DFT results

crystal, symmetry, functional, unit-cell volume [Å³], number of atoms in the cell
Rb4SSe, P4/mmm, r2SCAN, 247.4, 6